Simulation summary

LaAu4 (I4/mmm)
functional: r²SCAN
cell volume V: 217.4 Å³
number of formula units Z: 2
volume per atom: 21.74 Å³

Cs2RbNa(O2)2 (C2)
functional: r²SCAN
volume of the conventional unit cell (16 atoms): 362.9 Å³
volume per atom: 22.68 Å³